First-principles data

## CsAuO (Cmcm)
r²SCAN results
unit-cell volume: 370.6 Å³
number of formula units Z: 4

## TiNbW2O8 (Cm)
PBEsol results
unit-cell volume (24 atoms): 261.6 Å³

## NiPd7B4 (Cm)
PBEsol results
unit-cell volume: 290.5 Å³
number of atoms in the cell: 24

## IrCo4Ag3 (P3m1)
PBEsol results
unit-cell volume: 106.5 Å³
number of formula units Z: 1
volume per atom: 13.32 Å³

## Ga5TiO9F (C2/m)
rev-vdW-DF2 results
unit-cell volume: 702.7 Å³
number of formula units Z: 4
volume per atom: 10.98 Å³

## HgAl2O(BO3)2 (R32)
r2SCAN+rVV10 results
unit-cell volume (hexagonal axes): 468.0 Å³
number of formula units Z: 3

## Pd2Ag7 (P-31m)
PET-OMat-S (machine-learned potential) results
unit-cell volume (9 atoms): 154.2 Å³

## TiSi2 (I4/mmm)
LDA results
unit-cell volume: 82.14 Å³
number of formula units Z: 2
volume per atom: 13.69 Å³

## KCuI2Br6 (P-1)
r2SCAN+rVV10 results
unit-cell volume (Z = 1): 340.7 Å³

## TiMoN2O2 (C2/m)
PBE results
unit-cell volume (24 atoms): 308.5 Å³

## Mn3Be (I4/mmm)
r²SCAN results
unit-cell volume: 96.08 Å³
number of formula units Z: 2
volume per atom: 12.01 Å³

## Cd3S2Te (Fdd2)
r²SCAN results
unit-cell volume: 2718 Å³
number of formula units Z: 16
volume per atom: 28.32 Å³

## CsRbThBaS4 (P2/m)
PBEsol results
unit-cell volume (Z = 1): 255.4 Å³

## Cu2ZnSnSe4 (I-42m)
GAM results
unit-cell volume: 408.2 Å³
number of atoms in the cell: 16

## Gd2RuO6 (P-3)
r²SCAN results
unit-cell volume: 324.3 Å³
number of atoms in the cell: 27

## Al5PAs4 (Cm)
TPSS results
unit-cell volume: 454.0 Å³
number of atoms in the cell: 20
volume per atom: 22.70 Å³